Computed values

Ag4Mg3Ti [P4/mmm] was studied in SOGGA, where its density of states within about 0.2 eV of the Fermi level equals 0.603 states/eV per atom. Au2Cu2Ga [C2/c] was studied in r2SCAN, where its states at the Fermi level equals 0.26 per eV per atom. Within r2SCAN+rVV10, RbLiYCl5 [C2/c] is found to have a field gradient Vzz (Rb) of 4.74 ×10²¹ V/m², a field gradient's asymmetry (Rb) of 0.36, a quadrupole coupling size (Rb) of 15.3 MHz, a highest NQR line (Rb) of 7.82 MHz, a field gradient Vzz (Li) of 0.034 ×10²¹ V/m² and a field gradient's asymmetry (Li) of 0.91. Within r2SCAN+rVV10, Br6Cs2NaTl3 [C2/m] is found to have a nearest neighbours (Na–Br) of 3.03 Å, a nearest neighbours (Tl–Br) of 3.21 Å and a nearest neighbours (Cs–Br) of 3.50 Å. A vacancy on the O sublattice in ordered Mg0.75Zn0.25O [Pm-3m] (3d position, fractional coordinates 0.5, 0, 0) was studied in DD-RSH-CAM (remark: further charges may be stable), where its transition level above valence band (+2/+1) equals 3.17 eV, its transition level below conduction band (+2/+1) equals 3.00 eV, its transition level above valence band (+1/0) equals 3.85 eV and its transition level below conduction band (+1/0) equals 2.32 eV. Zr3VSe6 [R-3] was studied in r2SCAN, where its volume equals 22.9 Å³/atom. The (010) facet of Al3AsB2P4 [Cm] (thickness t = 7.1 Å) was studied in HSE06, where its mean distance to the nearest neighbour equals 2.085 Å, its distance between the film's outermost nuclei equals 6.211 Å and its shortest distance between two atoms equals 1.931 Å. Within SevenNet-l3i5 (machine-learned potential), Mn2CoSn [F-43m] is found to have a volume of 14.4 Å³/atom. MoSi2-type Ti2Zn [I4/mmm] was studied in r2SCAN, where its resistivity times mean free path along worst axis equals 13.9 ×10⁻¹⁶ Ω m². Within HSE06+D3, GaHg2NaTe4 [I-42m] is found to have a magnetic moment of 0.00 μB/atom. Within r2SCAN, BBaBiO4 [C2/m] (temperature: 300 K) is found to have a frequency below which heat is carried in 100 nm grains (50%) of 49 cm-1 and a frequency below which heat is carried in 100 nm grains (90%) of 234 cm-1. MnRbSe3Th [Cmcm] was studied in r2SCAN+rVV10, where its magnetic moment equals 0.67 μB/atom. Zr2B [C2/m] was studied in r2SCAN, where its shear modulus equals 75.2 GPa, its Young's modulus equals 188 GPa, its Poisson ratio equals 0.25, its density equals 6.31 g/cm³, its hydrostatic bulk modulus equals 126 GPa and its universal anisotropy index equals 0.30. Within r2SCAN, Np2O2S [P-3m1] is found to have a nearest neighbours (Np–O) of 2.36 Å and a nearest neighbours (Np–S) of 2.96 Å. Within HSE06 + SOC, valence-band holes in CaIrO3-type magnesium metasilicate is found to have a Seebeck coefficient at 900 K (doping 1e+18 per cm³) of 896 μV/K, a Seebeck coefficient at 900 K (doping 1e+19 per cm³) of 698 μV/K, a Seebeck coefficient at 900 K (doping 1e+20 per cm³) of 499 μV/K and a Seebeck coefficient at 900 K (doping 1e+21 per cm³) of 302 μV/K. ZnS [P63mc] was studied in r2SCAN, where its electron Frohlich coupling equals 0.525, its electron polaron binding equals 22 meV and its electron polaron mass equals 0.21 m_e. The Tm self-interstitial in B5O12Tm3 [Pmna] (at the allowed chemical potentials that minimize its formation energy) was studied in r2SCAN with HSE06 band edges, where its formation energy with Fermi level in mid gap equals 4.80 eV. Within GFN1-xTB (tight binding), Mo3S8Ta [Imm2] (external pressure of 3 GPa) is found to have a density of states within about 0.4 eV of the Fermi level of 0.340 states/eV per atom. Ir4Nb3Zn [P4/mmm] was studied in r2SCAN, where its formation energy equals -0.52 eV/atom. As2Ga3N [I-4m2] (+1% equibiaxial strain in (001)) was studied in HSE06, where its calculated smallest direct gap equals 0.341 eV. C10H13N3O3 [P2_1] was studied in r2SCAN + SOC, where its valence spin splitting equals 0.00 meV and its conduction spin splitting equals 0.00 meV. CaMnO6Te [P-31c] was studied in r2SCAN+U, where its distance to the next valence band of its spin equals 0.00 eV. Ti8GeSi7 [P-1] was studied in r2SCAN, where its highest phonon frequency equals 465 cm-1, its mean phonon frequency equals 285 cm-1, its Debye temperature of the mean phonon frequency equals 547 K, its widest phonon gap equals 11 cm-1, its zero point energy equals 53.1 meV/atom and its isochoric specific heat at 298 K equals 0.518 J/(g K). Within r2SCAN, IrPtSi2Y [P4/nmm] is found to have a plasma frequency of 4.15 eV, a rms Fermi velocity of 6.34 ×10⁵ m/s, a resistivity times mean free path of 18.4 ×10⁻¹⁶ Ω m², a lowest plasma frequency of 2.32 eV, a highest plasma frequency of 4.81 eV and a resistivity times mean free path along best axis of 13.6 ×10⁻¹⁶ Ω m². The (0001) facet of CaNa3Te7Y3 [R3m] was studied in r2SCAN+rVV10 (remark: may be polar), where its surface energy equals 0.50 J/m2. Within r2SCAN, ScHf3C2Se2 [P3m1] (remark: metallic, and in good metals electrons carry most of the heat) is found to have a bulk over shear modulus of 1.34, a longitudinal sound speed of 5.60 km/s, a transverse sound speed of 3.43 km/s, a mean sound speed of 3.78 km/s, a Debye temperature of 447 K and a minimum lattice thermal conductivity of 1.1 W/(m K). Within EV93, P2Te2SeS [P-1] is found to have a hole mass (harmonic mean over directions) of 0.259 m_e. Within r2SCAN, Cu3KTe2 [C2/m] is found to have a formation energy of -0.40 eV/atom. Within r2SCAN, Sr2ZnAsPO8 [R3m] is found to have a volume of 12.6 Å³/atom. N-type conduction in monoclinic arsenic telluride was studied in HSE06 + SOC, where its highest power factor over relaxation time (with a coefficient of at least 100 microvolt per K, 300 K) equals 9.0 ×10¹⁰ W/(m K² s). Sr2Pd3PtSb4 [P-4m2] was studied in r2SCAN, where its formation energy equals -0.83 eV/atom. Bi2OSF2 [Pmc21] was studied in r2SCAN and r2SCAN+rVV10, where its largest electrons' part of the Pockels coefficient equals 1.74 pm/V.